Computed values

Crystal	Space group	Case	Method	Result
K2PbBi2	C2/m	-	r2SCAN+rVV10	E_above_hull 14 meV/atom; atomization energy per atom 2.40 eV atom⁻¹; theoretical density 6.18 g/cc; formation energy per atom including spin-orbit coupling -0.403 eV atom⁻¹
(1 0 0)-oriented low-barium disilicate surface	-	Ba termination above 2 O, from the bulk band edges	HSE06	CBM depth below vacuum -0.60 eV